Simulation summary

* TaW (space group C2/m), (001) surface, ending in Ta over Ta and W and, on the other side, ending in Ta over W: r2SCAN mean surface energy 3.28 J/m², mean tensile surface stress averaged over directions 3.5 N/m
* LaNi2P2 (space group I4/mmm), (001) surface, ending in La over P and, on the other side, ending in P over 2 Ni: r2SCAN mean surface energy 1.30 J/m², mean tensile surface stress averaged over directions -0.3 N/m
* ordered AgAlTe1.5Se0.5 (space group C2), (20-1) surface, outermost layer Te, subsurface Al and, on the other side, outermost layer Ag, subsurface Se: r2SCAN+rVV10 mean surface energy 0.49 J/m², mean tensile surface stress averaged over directions -0.1 N/m
* HgCd2Te3 (space group Cc), (101) surface, outermost layer HgCd2Te3, subsurface HgCd2Te3: r2SCAN+rVV10 mean surface energy 0.33 J/m², mean tensile surface stress averaged over directions 0.3 N/m